Calculated properties

- LaPt₂Cu₃ (space group Cmmm), (001) surface plane, terminated by LaCu₂ over Pt₂Cu: r2SCAN work function 3.87 eV
- RbSrMnBr5 (space group C2/c): HSE06 magnitude of the largest Mn magnetic moment within atomic spheres 4.44 Bohr magnetons
- Nb2MoO6 (space group P2/c): r²SCAN+U elastic tensor component C46 -20.0 GPa
- AgTi₂S₄ (space group Fd-3m): r2SCAN volume magnetization μ_0M 0.078 T, electron spin polarisation at ε_F 72 %
- hexagonal CuAlO₂(10-10)/Cu₂ZnGeSe₄(001) interface: r²SCAN+rVV10 with HSE06 band edges hole barrier from CuAlO₂ into Cu₂ZnGeSe₄ -1.87 eV, electron barrier from Cu₂ZnGeSe₄ into CuAlO₂ 0.84 eV
- BaCuP (space group P6₃/mmc): r2SCAN resistivity–mean free path product along the worst axis 558 ×10⁻¹⁶ Ω m²
- cesium cyclopentadienide (space group Pnma): HSE06 theoretical electronic band gap 5.04 eV
- LaTcNiSi2 (space group I-4m2): r2SCAN bare Drude plasma energy 3.74 eV, minimum unscreened plasma energy over polarizations 3.16 eV, energy of the lowest plasmon mode 15.56 eV, quasi-static Q_LSPR (−ε_1/ε_2) at 633 nm 0.15, solar absorptivity of the opaque material 49 %, fraction of daylight transmitted by a 10-nm-thick film 33 %
- Na₃YBi₂Se₆ (space group C2/m): r²SCAN+rVV10 n-type DOS effective mass 1.2 m₀, conduction band effective density of states N_c at room temperature 3.2e+19 cm⁻³, energy separation between the two lowest conduction bands 0.69 eV, valence-band hole effective mass 0.58 m₀, hole DOS effective mass 1.0 m₀, N_V (300 K) 2.6e+19 cm⁻³
- Rb₃CaCd₂F₉ (space group P-3m1): r2SCAN shortest Cd–F distance 2.21 Å, shortest Ca–F distance 2.22 Å, shortest Rb–F distance 3.09 Å
- V₄SiC₂S (space group P-6m2): r2SCAN plasma frequency 3.85 eV, square root of the mean-square Fermi velocity 3.35 ×10⁵ m/s, ρ_0λ product 12.2 ×10⁻¹⁶ Ω m², minimum plasma energy ħω_p 3.55 eV, largest intraband plasma frequency 3.98 eV, product of bulk resistivity and mean free path (ρ_0λ) along the optimal axis 11.0 ×10⁻¹⁶ Ω m²
- double perovskite Ca₂ScOsO₆, temp. 300 K: r2SCAN wavenumber below which vibrational modes carry 50% of the heat current 79 1/cm, wavenumber below which vibrational modes carry 90% of the heat current 164 1/cm
- trimanganese silicide (space group Pmmn), (100) surface plane, terminated by Mn₃Si over Mn₃Si: r2SCAN surface relaxation Δz of the outer Si atoms (relative to the slab center, outward positive) 0.03 Å
- NpRh₂Ge₂ (space group I4/mmm): r2SCAN imaginary part of the interband dielectric function at 3 eV 13, imaginary part of the interband dielectric function at 5 eV 8.3
- Ca₃TiN₃ (space group Cmcm): r2SCAN bulk modulus B_0 88 GPa
- Rh₄Ga₂₁ (space group Cmce): r2SCAN Bader partial charge averaged over Rh sites -1.00 e, Bader partial charge averaged over Ga sites 0.19 e
- C₂H₂N₄O₁₂ (space group P2₁/c), (010)-plane biaxial strain: +2.4%, cell clamped out of plane: PET-OMat-S+D3(BJ) (machine-learned potential) total energy per atom referenced to zero strain 0.773 meV/atom, half-trace of the in-plane stress tensor (compression negative) 0.342 GPa
- ordered Rb₁.₅K₀.₅MnCl₄ (space group P-3m1): r²SCAN+U+rVV10 electron effective mass in the ab plane 0.52 m₀, m_e* along c 0.54 m₀
- Cd₅Zn₂S₆Se (space group R3m): PET-OMAD-S (machine-learned potential) elastic stiffness c44 16.55 GPa, ν_H 0.357, longitudinal wave speed c_L in a polycrystal 4.246 km/s, polycrystalline transverse sound velocity 2.000 km/s, Debye temperature from elastic wave velocities 233.7 K
- TlInSnBr₄ (space group Cmcm): r²SCAN+rVV10 cell volume per atom 37.7 A^3/atom
- Li₁₆Ta₂ON₈ (space group R-3), temp. 600 K: r2SCAN median heat-carrier MFP 12 nm, median velocity of the phonons responsible for heat conduction 4.2 km/s, median relaxation time of heat-carrying phonons 2.5 ps
- Fr₃CsAt₄ (space group Im-3m): SCAN+rVV10 cell volume per atom 51.7 A^3/atom
- Li₄Zn(NH₂)₆ (space group C222₁): r2SCAN E_hull 0.0 meV/atom, cohesion energy 3.31 eV atom⁻¹, crystal density 1.68 g/cm³
- Sr₃Sn₂S₇ (space group Pbam): r²SCAN shifted to the HSE06 gap theoretical absorption threshold measured from the band-gap energy 0.33 eV, direct optical absorption onset E_onset at 10 μm⁻¹ 2.83 eV, direct optical absorption coefficient α at λ = 589 nm 3.9 per μm, ideal PCE at 0.5 μm absorber thickness (direct transitions only) 23.0 %
- Bi₃SbS₆ (space group P2₁/m): r²SCAN+rVV10 net spin moment 0.00 Bohr magnetons per atom
- KTlO₂ (space group R-3m), Hᵢ, growth conditions giving the lowest defect formation energy: r²SCAN with HSE06 band edges formation energy at the VBM for charge state +1 -0.88 eV, formation energy at the VBM for charge state 0 1.17 eV
- SrAgSCl (space group P4/nmm), uniaxially strained by +2.4% along [001]: PBEsol (remark: without LO-TO splitting) maximum zone-center phonon frequency (no LO-TO splitting) 273 1/cm
- Pd(110) contact to AlGaAs₂(100) [zincblende (110)]: r²SCAN+rVV10 with HSE06 band edges (remark: this method failed a lab check: a barrier's change between two metals on one substrate) E_c − E_F at the interface 0.96 eV, E_F − E_v at the interface 0.79 eV
- AuAsOS (space group P2₁): r2SCAN (remark: signs depend on the cell's orientation) piezoelectric stress coefficient e34 -0.03 C/m2, piezoelectric stress coefficient e36 0.08 C/m2
- melt-quenched amorphous SiAlON (26.2 at.% Si, 14.7 at.% Al, 28.4 at.% O and 30.7 at.% N): r²SCAN+rVV10 (remark: a learned potential made the glass) constant-volume specific heat (harmonic approximation, 500 K) 0.977 J/(g K), constant-volume specific heat (harmonic approximation, 600 K) 1.04 J/(g K)
- Li₃Sr₂NbN₄ (space group Pnnm): r2SCAN elastic tensor component C11 180 GPa, elastic tensor component C12 52.3 GPa, elastic tensor component C13 67.0 GPa, elastic tensor component C22 169 GPa, elastic tensor component C23 45.4 GPa, elastic tensor component C33 151 GPa
- Co₂AlGe₂ (space group P-3m1), (0001) surface plane: the study of adsorption in HSE06 (starting from r²SCAN's structures) hydrogen adsorption energy calculated with the HSE06 hybrid functional -0.122 eV, CO adsorption energy (HSE06) -0.98 eV, difference in adsorption energy (H minus CO) at the HSE06 level 0.86 eV